compound & space group & theory & volume of the conventional unit cell (Z = 4) [Å³] \\
\hline
lead(II) sulfide & Cmcm & vdW-DF3-opt2 & 207.0 \\